Computed values

* Mg$_{8}$Ni$_{7}$ZnBi$_{8}$ (space group F$\bar{4}$3m): r²SCAN+rVV10 cell volume V 1925 Å³, number of atoms in the cell 96, volume per atom 20.05 Å³
* B2 CoAl (space group Pm-3m): revTPSS conventional cell volume (2 atoms) 22.46 Å³
* IrWO6 (space group P21/c): r2SCAN meta-GGA unit cell volume 204.8 Å³, number of formula units Z 2
* InAu$_{2}$Bi (space group Pmmn): BEEF-vdW unit cell volume (Z = 2) 207.2 Å³, volume per atom 25.90 Å³
* Cd$_{2}$Zn$_{2}$SeTe$_{3}$ (space group Amm2): HSE06 hybrid DFT unit cell volume 487.5 Å³, number of formula units Z 2
* BaMgZn (space group P4/nmm): DFT (PBEsol) conventional cell volume 179.6 Å³, number of atoms in the cell 6
* BaSbO$_{3}$ (space group R$\bar{3}$): r²SCAN+rVV10 unit-cell volume (hexagonal axes) 453.3 Å³, number of atoms in the cell 30
* chernovite-(Y) (YAsO$_{4}$): DFT (PBEsol) unit cell volume (Z = 4) 311.8 Å³
* YInGa2Al2P6 (space group Cm): MACE-MPA-0 (machine-learned potential) conventional cell volume (24 atoms) 555.5 Å³, volume per atom 23.14 Å³
* elpasolite Rb$_{2}$NaNiF$_{6}$: DFT (PBEsol) (remark: doubtful) cell volume 578.1 Å³, number of formula units Z 4
* copper metaborate CuB2O4: B3LYP unit cell volume 756.8 Å³, number of atoms in the cell 84
* Zr2CN (space group R-3m): DFT (PBEsol) cell volume (hexagonal axes) 147.6 Å³, number of formula units Z 3
* Ru$_{2}$SiP (space group P4/mmm): DFT (PBEsol) volume of the conventional unit cell 49.61 Å³, number of formula units Z 1, volume per atom 12.40 Å³
* CsCuSe (space group Cmcm): MACE-MPA-0+D3(BJ) (machine-learned potential) unit cell volume (Z = 4) 424.4 Å³
* B$_{2}$AsN (space group P$\bar{4}$m2): PET-OMAD-S (machine-learned potential) unit cell volume 38.00 Å³, number of atoms in the cell 4
* perovskite Ti$_{3}$AlC: OFR2 unit cell volume 71.71 Å³, number of formula units Z 1, volume per atom 14.34 Å³
* CuMg$_{2}$InS$_{4}$ (space group I$\bar{4}$2m): r²SCAN+rVV10 volume of the unit cell (Z = 2) 347.0 Å³
* Ta$_{2}$MoO$_{7}$ (space group C2/c): r²SCAN+U unit cell volume 474.8 Å³, number of formula units Z 4
* cubic CsSnBr3 (space group Pm-3m): r2SCAN meta-GGA volume of the conventional unit cell (5 atoms) 197.8 Å³
* CaSiN$_{2}$ (space group I$\bar{4}$2d): DFT (PBEsol) cell volume V 190.2 Å³, number of formula units Z 4
* CdIn2SnO6 (space group R-3): PET-OMAD-S (machine-learned potential) unit cell volume (hexagonal axes, 30 atoms) 402.6 Å³
* Li$_{4}$CdP$_{2}$ (space group P$\bar{4}$m2): r²SCAN+rVV10 volume of the conventional unit cell (Z = 1) 108.1 Å³, volume per atom 15.44 Å³
* Mo$_{2}$S$_{3}$Se (space group Cm): PBE+D3(BJ) cell volume 429.3 Å³, number of atoms in the cell 24
* monoclinic Pb2FeMoO6 (space group C2/m): PBE+U unit-cell volume 260.6 Å³, number of atoms in the cell 20